First-principles data

| Crystal | Space group | Method | Result |
|---|---|---|---|
| MgGeN2 | No. 160 | MACE-MPA-0 (machine-learned potential) | cell volume V (hexagonal axes, Z = 3) 150.2 Å³ |
| KPdH | No. 63 | HSE06 | unit-cell volume 275.6 Å³; number of formula units Z 4 |
| Ra2BaPoO6 | R-3 | HSE06 | cell volume (hexagonal axes, 30 atoms) 555.3 Å³ |
| Mg2Sb | No. 225 | PBEsol | unit cell volume (12 atoms) 321.8 Å³ |
| TaPt2Ni | F222 | PBEsol | conventional cell volume 229.3 Å³; number of formula units Z 4 |
| Ca7FeTe8 | No. 156 | r²SCAN | unit cell volume (16 atoms) 512.3 Å³ |
| MnCo2 | I4/mmm | r²SCAN | unit cell volume (6 atoms) 70.56 Å³ |
| Cs3Hg2Cl7 | No. 25 | HSE06 | conventional cell volume 403.2 Å³; number of formula units Z 1 |